DFT results

Li3CoO4 (#2) / a learned potential, quasi-harmonic to first order, at constant pressure, on a structure that the potential relaxed and DFT didn't / heat capacity at constant pressure at 300 K by a learned potential: 152.8 J/(mol K)